Simulation summary

Crystal	Symmetry	System	Theory	Remark	Result
As1 S2	P21	C(S)	the study of a defect (r²SCAN+rVV10, against HSE06's band edges)	-	ΔHf of the defect at EF = E_VBM + Eg/2 in its most favorable growth limit 2.55 eV
F12 Th1 Zr2	C2/m	-	r²SCAN + spin-orbit coupling	-	valence-band spin-splitting energy 0.00 meV; linear spin-splitting coefficient for holes 0.00 eV Å; spin splitting of the conduction band 0.00 meV; SOC-induced spin-splitting parameter α (conduction band) 0.00 eV Å
TiVCrFe	P4mm	-	r²SCAN + spin-orbit coupling	-	V orbital moment for magnetization along the c axis -0.019 Bohr magnetons; orbital contribution to the V magnetic moment with spins oriented along the a axis -0.020 Bohr magnetons
Ir1 La1 O6 Sc1	P-31c	-	r²SCAN	-	per-atom electron population of the occupied La(5d) states 1.0; lanthanum 5d band centre (filled states only, valence band top at zero) -3.30 eV; per-atom electron population of the occupied La(4f) states 0.2; lanthanum 4f band centre (filled states only, valence band top at zero) -2.20 eV; per-atom electron population of the occupied Sc(3d) states 1.2; scandium 3d band centre (filled states only, valence band top at zero) -3.20 eV
grumiplucite (Bi2HgS4)	C2/m	holes	HSE06 + spin-orbit coupling	-	peak relaxation-time-normalized power factor at 300 K with S at least 100 μV K⁻¹ in absolute value 4.4 ×10¹⁰ W/(m K² s)
SnSi2As4	P-42m	-	r²SCAN	-	averaged Sn self-IFC 164 N/m; averaged Si self-IFC 176 N/m; averaged As self-IFC 141 N/m
N1 Nb1 Ta1	P4/nmm	-	PBEsol+DMFT	-	max. long-lived d moment (PM state) 0.097 Bohr magnetons; largest unscreened (instantaneous) d-shell local moment 1.701 Bohr magnetons; quasiparticle mass enhancement factor m*/mb 1.063
As1 Ga1 Si1 Sr2	P21/m	-	r²SCAN	-	average distance from the As site to the atoms in its nearest-neighbour shell 2.380 Å
V2Cu	P21/m	-	r²SCAN	-	shear modulus G 67.6 GPa; Young's modulus E 178 GPa; Poisson's coefficient ν 0.32; density ρ 7.16 g/cc; bulk modulus (K) 161 GPa; Ranganathan–Ostoja-Starzewski anisotropy index 0.42
Ba3 F2 Mn2 O14 V4	C2/m	at 600 K	r²SCAN+U	-	cubic-to-harmonic force ratio in percent at classical thermal displacements 22; four-phonon percentage of the total scattering rate of heat-carrying phonons 23; wave-like tunneling share of κL in percent 42
O4 Sn1 Zr1	Cmmm	holes	HSE06 + spin-orbit coupling	-	S (300 K, doping 1e+18 cm⁻³) 563 μV K⁻¹; S (300 K, doping 1e+19 cm⁻³) 366 μV K⁻¹; S (300 K, doping 1e+20 cm⁻³) 179 μV K⁻¹; S (300 K, doping 1e+21 cm⁻³) 53 μV K⁻¹
C3 Si1 Ta4	Pmm2	-	r²SCAN	-	atomic volume 13.0 Å³/atom
Ca1 F5 In1	C2/c	Zr(In), in the growth that favours it most	r²SCAN with HSE06 band edges	further charges may be stable	midgap formation energy -1.00 eV
defect chalcopyrite zinc gallium sulfide	-	-	G0W0 from r²SCAN	-	quasi-particle gap from single-shot GW 4.02 eV
(010) C4H14MnN8O6 surface	P-1	top layer O (out of HO), then H (out of HO) and H	r²SCAN+rVV10	-	surface energy 0.22 J/m^2
La2 Na1 O11 Os3	Pn-3	-	r²SCAN	-	density ρ 8.40 g/cc; atomisation energy per atom 5.78 eV per atom
Ba1 Cu2 Ge1 Se4	P3121	Cr(Cu)	r²SCAN+rVV10 with HSE06 band edges	-	(1+/0) level relative to the valence band maximum 0.68 eV; (1+/0) level's depth below the conduction band minimum 0.99 eV
As2 Cs2 O6 Sr1	R-3m	-	HSE06	-	theoretical min. direct gap 5.06 eV; theoretical band-gap energy (incl. SOC) 5.06 eV
Co2 Pd1 Pt3	P4/mmm	-	r²SCAN	-	shear modulus G 92.9 GPa; Young's modulus E 246 GPa; Poisson's coefficient ν 0.32; density ρ 16.1 g/cc; bulk modulus (K) 229 GPa; Ranganathan–Ostoja-Starzewski anisotropy index 0.88
barium lithium orthosilicate	I-42m	-	GW (G0W0 from HSE06)	-	theoretical Eg 7.47 eV
Ba5 Sn3	I4/mcm	-	r²SCAN + spin-orbit coupling	The undoped crystal's own electrons and holes change the coefficient by 10 μV/K or more up to 10²⁰ per cm³ at 300 K, up to 10²⁰ at 600 K and up to 10²¹ at 900 K, and the second set's often at heavier doping and lower temperature too. Those values hang on the overlap, and on giving electrons and holes the same relaxation time. r2SCAN can close a real gap. HSE06 gives these bands no gap	intrinsic thermopower at 300 K 34 μV K⁻¹; intrinsic thermopower at 600 K 36 μV K⁻¹; intrinsic thermopower at 900 K 29 μV K⁻¹
ZrO2	Pca21	K on Zr's site	HSE06	-	(0/1-) level relative to the valence band maximum 1.08 eV; (0/1-) level's depth below the conduction band minimum 4.43 eV; (1-/3-) level relative to the valence band maximum 1.71 eV; (1-/3-) level's depth below the conduction band minimum 3.80 eV
Ag3 As1 Se4	I-42m	-	r²SCAN+rVV10	-	Ag-4d N(EF) per eV per Ag atom 0.002; As-4s N(EF) per eV per As atom 0.00; As-4p N(EF) per eV per As atom 0.00; Se-4p N(EF) per eV per Se atom 0.004
Cu2CoSnSe4	I-42m	-	r²SCAN	-	Cu root mean square displacement (1D RMSD) at 298 K 0.128 Å; Co root mean square displacement (1D RMSD) at 298 K 0.103 Å; Sn root mean square displacement (1D RMSD) at 298 K 0.099 Å; Se root mean square displacement (1D RMSD) at 298 K 0.100 Å